Sc$_{2}$OsAu(331) (space group Fm$\bar{3}$m); DFT-r2SCAN; work function Φ: 3.7 eV
TiV$_{2}$(101) (space group I4/mmm); DFT-r2SCAN; work function Φ: 3.8 eV
ScNbGe, (001) film, about 7 Å thick (on the ordered crystal's own axes), with La for the outermost Sc; HISS+SOC; work function Φ: 2.7 eV
Ag$_{2}$SbSe$_{3}$(110) (space group Pnma); r2SCAN+rVV10; work function Φ: 5.2 eV
Ba$_{2}$SrPt(001) (space group Pnna), terminated by Pt over 2 Ba; DFT-r2SCAN; work function Φ: 2.3 eV
MoGeSb (space group P4/nmm), (110) surface; DFT-PBEsol; work function Φ: 4.6 eV
MgHfNiZn(110) (space group F$\bar{4}$3m), slab thickness = 11.1 Å; DFT-PBEsol; work function Φ: 4.1 eV
Y$_{2}$CoN$_{2}$(211) (space group I4/mmm); DFT-PBEsol; work function Φ: 2.5 eV
PdBi (space group P63/mmc), (10-10) surface; DFT-r2SCAN; work function Φ: 4.2 eV
LaPd$_{4}$Sn$_{6}$, film with its surfaces parallel to the (001) planes, film thickness ~10 Å, plane indexed on the ordered lattice, Pb replacing the outermost Sn atoms; N12; work function Φ: 3.7 eV
Ba5Cr5O14 (space group P-3m1), (0001) surface, ending in O (out of BaO2) over Cr; DFT-r2SCAN; work function Φ: 5.7 eV
PuIr2Si2 (space group P4/nmm), (001) surface, ending in Si over 2 Ir; DFT-r2SCAN; work function Φ: 4.9 eV